β-NaFeO2-type CdGeN2, indium replacing cadmium (In_Cd), μi fixed by the host's decomposition phases
functional: r2SCAN with HSE06 band edges
defect formation energy E^f for a mid-gap Fermi level: -1.16 eV

orthorhombic CaSc4Te6 in Cmcm
functional: r2SCAN+rVV10
cell volume per atom: 27.8 Å^3/atom

rhombohedral La6MoO12 in R-3, cerium replacing lanthanum (Ce_La)
functional: hybrid DFT (HSE06)
remark: further charges may be stable
(+/0) thermodynamic transition level above the valence band edge: 2.80 eV
donor ionization energy (+/0): 0.93 eV

HfZr2S3Se3 in P3m1
functional: rev-vdW-DF2
average electron effective mass: 0.57 m_e

monoclinic LaAu2Al3 in C2/m
functional: DFT (r2SCAN)
remark: metallic, and in good metals electrons carry most of the heat
electronic thermal conductivity from the Wiedemann–Franz law at 300 K: 25 W/(m K)
B/G ratio: 2.06
longitudinal wave velocity: 4.48 km s⁻¹
transverse speed of sound: 2.43 km s⁻¹
mean acoustic wave velocity: 2.71 km s⁻¹
Debye temperature: 298 K
minimum lattice thermal conductivity κ_min: 0.71 W/(m K)

monoclinic RbNaRu2O8 in P2/c
functional: hybrid DFT (HSE06)
maximum absolute local magnetic moment on Ru (atomic-sphere integration): 0.38 μ_B
maximum absolute local magnetic moment on O (atomic-sphere integration): 0.12 μ_B

cubic FeSi(100)/hexagonal MgTe(10-10) interface
functional: r2SCAN+rVV10 with HSE06 band edges
band offset VBM(FeSi) − VBM(MgTe): 0.466 eV
band offset CBM(FeSi) − CBM(MgTe): -1.19 eV

C14H32MgN10O16 in P-1
functional: r2SCAN+rVV10
energy above the hull (EAH): 167 meV atom⁻¹
cohesive energy: 4.45 eV/atom
calculated density: 1.67 g/cm3

cubic SrSnO3, (211)-oriented surface
functional: DFT (r2SCAN)
surface energy per unit area: 1.47 J/m²

monoclinic Cs2Li2PaS4 in C2/m
functional: r2SCAN+rVV10
Bader partial charge averaged over Cs sites: 0.79 e
Bader partial charge averaged over Li sites: 0.87 e
Bader partial charge averaged over Pa sites: 2.23 e
Bader partial charge averaged over S sites: -1.39 e

La2ScNiIr2Sn3 in Amm2
functional: DFT (r2SCAN)
elastic modulus c11: 159 GPa
elastic modulus c12: 105 GPa
elastic modulus c13: 56.1 GPa
elastic modulus c22: 127 GPa
elastic modulus c23: 85.1 GPa
elastic modulus c33: 162 GPa

monoclinic NiSe2O5 in C2/c
functional: r2SCAN+U+rVV10
mean Ni spin moment together with the spin it induces in its surroundings: 2 μ_B

In0.125Ga0.875As0.125P0.875/InxGa1−xP (x = 0.75) heterojunction grown on GaAs(001)
functional: HSE06+SOC
band offset CBM(In0.75Ga0.25P) − CBM(In0.125Ga0.875As0.125P0.875): -0.245 eV
band offset VBM(In0.125Ga0.875As0.125P0.875) − VBM(In0.75Ga0.25P): 0.089 eV
theoretical band gap of In0.125Ga0.875As0.125P0.875: 1.771 eV
theoretical band gap of In0.75Ga0.25P: 1.615 eV

rhombohedral TiF3 in R-3c
functional: BLYP
formation energy: -3.50 eV/atom
lab value: formation enthalpy = -1435.5 kJ/mol (298.15 K)

tetragonal Mg2CrRh5B2 in P4/mbm, interchange of one Cr atom and one Mg atom, charge: 0
functional: DFT (r2SCAN)
defect formation energy E_form of a closely spaced antisite pair: 0.44 eV

tetragonal MgGa2SnN4 in I-42m, at a temperature of 300 K
functional: DFT (r2SCAN)
wavenumber below which vibrational modes carry 50% of the heat current: 79 1/cm
wavenumber below which vibrational modes carry 90% of the heat current: 159 1/cm

monoclinic Y6InSe3 in P2_1/m
functional: r2SCAN+rVV10
magnetization M: 0.00 μB per atom

cubic Mo7Tc in Im-3m, (111)-oriented surface
functional: DFT (r2SCAN)
surface energy per unit area: 3.13 J/m²

orthorhombic GaY3N4 in Imm2
functional: DFT-PBEsol
cell volume per atom: 15.6 Å^3/atom

monoclinic Tl2Ac2HfS6 in C2/m
functional: r2SCAN+rVV10
average Bader volume per Tl atom: 32.5 Å³
average Bader volume per Ac atom: 25.0 Å³
average Bader volume per Hf atom: 12.6 Å³
average Bader volume per S atom: 32.4 Å³

orthorhombic Mn4FeGa in Cmmm
functional: DFT (r2SCAN)
compression modulus: 77 GPa

PdAuF4 in C2/c
functional: DFT (r2SCAN)
cell volume per atom: 16.0 Å^3/atom

tetragonal Sc2SbSe in P4/mmm
functional: DFT (r2SCAN)
compression modulus: 77 GPa

monolayer PbI2 on NbC(100)
functional: r2SCAN+rVV10
unrelaxed work of adhesion: 0.351 J/m²
interfacial separation d_int: 3.353 angstrom
contact work function: 3.657 eV
VL shift on addition of the two-dimensional layer: 0.002 eV